Simulation summary

At the r2SCAN+U level, CsCrWCl6 (C2) shows a maximum atomic magnetic moment μ_max of 3.39 μB and a saturation magnetization of 0.00 T.
According to r²SCAN, RbNiO2 (C2/m, #12) has a maximum atomic magnetic moment μ_max of 0.86 μB, a saturation magnetization of 0.00 T and an energy gain of the FM state over the most stable alternative spin configuration of -4 meV per magnetic atom.
At the r²SCAN level, Tl2RhF6 (I4/mmm, #139) shows a maximum atomic magnetic moment μ_max of 0.56 μB, a saturation magnetization of 0.00 T and an energy gain of the FM state over the most stable alternative spin configuration of -2 meV per magnetic atom.
At the r²SCAN level, U2Hf (P6/mmm, #191) shows a maximum atomic magnetic moment μ_max of 1.13 μB, a saturation magnetization of 0.00 T, a spin polarization ratio at the Fermi energy (absolute value) of 0.0 % and an energy gain of the FM state over the most stable alternative spin configuration of -7 meV per magnetic atom.